Computed values

DFT-r2SCAN gives Mn3Si4 (space group I4/mmm) a shear modulus of 87.7 GPa, an elastic modulus (E) of 234 GPa, a Poisson ratio (ν) of 0.33, a crystallographic density Dx of 6.06 g cm⁻³, a bulk modulus B of 232 GPa and a universal elastic anisotropy index of 0.96.